compound  space group  system  method  remark  Sommerfeld coefficient [mJ/(mol K²)]
Ni2PbGa2  P6_3/mmc, no. 194  -  PBEsol+DMFT  -  5.555
ordered Ta0.5Nb0.5CoSi2  P-4m2, no. 115  -  PBEsol+DMFT  -  9.640
Sc2NiAl4Si2  -  (001)-oriented slab, slab thickness of about 9 Å, indexed in the ordered cell, Sc atoms nearest the surface replaced with Mg  PBEsol+DMFT  -  6.561
NbSnAs  P4/nmm, no. 129  -  PBEsol+DMFT  -  3.294
V2CoNi2Si4  P3m1, no. 156  -  PBEsol+DMFT  -  47.241
SrPd2O6  P-31m, no. 162  -  PBEsol+DMFT  -  23.526
Ni2Co5Cu  Cmmm, no. 65  constrained to the Pt2Co5Cu lattice  PBEsol+DMFT  -  227.92
Rh7Co  Fm-3m  -  PBEsol+DMFT  not the ground state  42.944
Ta3Mo  Cmcm, no. 63  constrained to the V3Mo lattice  PBEsol+DMFT  -  7.504
ZrTiC  C2/m, no. 12  (001) slab, d_slab = 10.8 Å  PBEsol+DMFT  -  6.954
TbRh2B2C  I4/mmm, no. 139  -  PBEsol+DMFT  -  4.128
Hf2Ti2O  P-3m1  -  PBEsol+DMFT  -  12.920
Ru4CoAu4  I4/mmm, no. 139  -1.2% (100) biaxial strain  PBEsol+DMFT  -  74.673
YNiZn3  P2_1/m, no. 11  (010) slab, d_slab = 4.0 Å  PBEsol+DMFT  -  8.050
Ti3PbB  Pm-3m  -  PBEsol+DMFT  -  11.845
HfTiCSb  P-6m2, no. 187  constrained to the HfZrCSb lattice  PBEsol+DMFT  -  6.512
Hf5Fe4Ge  P4/mmm, no. 123  -  PBEsol+DMFT  -  14.84
TiIrCoAl  F-43m, no. 216  constrained to the HfIrCoAl lattice  PBEsol+DMFT  -  28.416
NiAsO4  I4_1md, no. 109  -  PBEsol+DMFT  -  26.478
1T-vanadium diselenide (VSe2)  P-3m1, no. 164  -  PBEsol+DMFT  -  12.258
CaYCo2Si  Imm2, no. 44  -  PBEsol+DMFT  -  7.235
Ca2NiPd  Fm-3m, no. 225  -  PBEsol+DMFT  -  5.048
GdFe2B2  I4/mmm, no. 139  (101) slab, d_slab = 13.4 Å  PBEsol+DMFT  -  31.150
HfVSe4  P2_1/m, no. 11  two-dimensional crystal, 2 ML  PBEsol+DMFT  -  25.962